Calculated properties

Crystal, Symmetry, System, Method, Remark, Result
orthorhombic BiIn2O8Sb, "Cmmm, no. 65", -, r2SCAN, -, electron Frohlich coupling 0.791; electron polaron binding 46 meV; electron polaron mass 0.20 m_e; hole Frohlich coupling 2.50; hole polaron binding 149 meV; hole polaron mass 2.8 m_e
cubic AuBiPd6, "Fm-3m, no. 225", -, r2SCAN, -, mean Bader charge (Pd) -0.10 e; mean Bader charge (Au) -0.17 e; mean Bader charge (Bi) 0.76 e
orthorhombic C, "Fmmm, no. 69", -, r²SCAN+rVV10, -, reflectance (450 nm) 23 %; reflectance (550 nm) 24 %; reflectance (633 nm) 25 %; reflectance (650 nm) 25 %
cubic CrIr3, "Pm-3m, no. 221", under +1.5% shear between [110] and [001], OFR2, -, net moment 0.31 μB per atom
cubic CaO3Si perovskite, -, pressurized to 3 GPa, N12, -, hole mass (harmonic mean over directions) 0.910 m_e
(021)-oriented orthorhombic CuHfS3Tl surface, "Cmcm, no. 63", "top layer Cu, then S, from the bulk band edges", r2SCAN, -, surface electron affinity 3.57 eV
PbCdInBr5, C2/c, -, r²SCAN+rVV10, -, "electrons per atom (filled shells, Pb 6s) 2.0; band centre from the valence band top (filled shells, Pb 6s) -6.59 eV; electrons per atom (filled shells, Pb 6p) 1.4; electrons per atom (filled shells, Cd 4d) 10; band centre from the valence band top (filled shells, Cd 4d) -7.80 eV; electrons per atom (filled shells, In 5s) 2.0"
triclinic Fe7O18Ti5, "P1, no. 1", -, r²SCAN+U, -, energy above hull 11 meV/atom; density 4.83 g/cm³
La2Pt, Pnma, -, r2SCAN, -, states at the Fermi level 1.01 per eV per atom
rhombohedral MgTiO3 (10-14) covered by Ruddlesden-Popper Ba2ZrS4 (001), -, -, r²SCAN+rVV10 with HSE06 band edges, -, valence offset (film less substrate) 2.53 eV; conduction offset (film less substrate) -1.38 eV
tetragonal NbNiRu2, "P4/mmm, no. 123", -3.6% (100) biaxial strain, HSE06, -, density of states within about 0.2 eV of the Fermi level 0.500 states/eV per atom; mean Fermi velocity 6.714 10⁵ m/s
Zn4Se2STe, I-42m, -, Stillinger-Weber (force field), -, bulk modulus 76 GPa
monoclinic AgO4Te, "P2_1/c, no. 14", at a temperature of 300 K, r2SCAN, -, lattice thermal conductivity (a) 8.4 W/(m K); lattice thermal conductivity (b) 12 W/(m K); lattice thermal conductivity (c) 18 W/(m K)
tetragonal CoGdPb5, "P4/mmm, no. 123", "under biaxial strain of +2% in the (001) plane, other dimensions fixed", HSE06, -, net moment 1.29 μB per atom
cubic Ba3OSi, "Pm-3m, no. 221", -, r²SCAN+rVV10, -, "electrons per atom (filled shells, Ba 5p) 5.9; band centre from the Fermi level (filled shells, Ba 5p) -14.07 eV; electrons per atom (filled shells, Si 3p) 4.2; band centre from the Fermi level (filled shells, Si 3p) -0.97 eV; electrons per atom (filled shells, O 2p) 5.3; band centre from the Fermi level (filled shells, O 2p) -4.01 eV"
trigonal Cs3O6RbSe2, "P-3m1, no. 164", -, r²SCAN+rVV10, -, distance to the next valence band 0.00 eV
Tl4Sc3USe8, R-3m, -, r²SCAN+rVV10, -, hole mass (in the ab plane) 2.0 m_e; hole mass (along c) 22 m_e
(01-12)-oriented rhombohedral F48Mg8PoSi7 surface, "R-3, no. 148", -, r2SCAN, perhaps lowered by a distortion, surface energy 0.76 J/m²
LaY3(BO3)4, R32, -, r2SCAN, has imaginary modes, electronic permittivity 3.18; refractive index 1.78; birefringence 0.080; reflectance below the gap 0.079; electronic polarisability 25.5 Å³ per formula unit; highest polar longitudinal frequency 1392 cm-1
orthorhombic AlK2LiP2, "Ibam, no. 72", hole-type charge carriers, r²SCAN with spin–orbit coupling, -, Seebeck coefficient at 600 K (doping 1e+18 per cm³) 682 μV/K; Seebeck coefficient at 600 K (doping 1e+19 per cm³) 484 μV/K; Seebeck coefficient at 600 K (doping 1e+20 per cm³) 286 μV/K; Seebeck coefficient at 600 K (doping 1e+21 per cm³) 106 μV/K
orthorhombic Ag3F6Pd, "Fmmm, no. 69", -, r²SCAN shifted to the HSE06 gap, -, onset of direct absorption at 10 per μm 1.96 eV; efficiency of an ideal solar cell 0.5 μm thick by direct absorption 22.7 %
tetragonal HoO4Pa, "P4_2/mmc, no. 131", -, r2SCAN, no self-trapped carrier was found, hole self-trapping energy 0.00 eV
orthorhombic GdO3Sc, "Pnma, no. 62", -, r2SCAN, -, energy of formation -3.80 eV per atom
rhombohedral F6MgPb, "R-3, no. 148", -, HSE06, -, calculated least direct gap 5.49 eV; calculated band gap with spin-orbit coupling 5.46 eV; calculated least direct gap with spin-orbit coupling 5.50 eV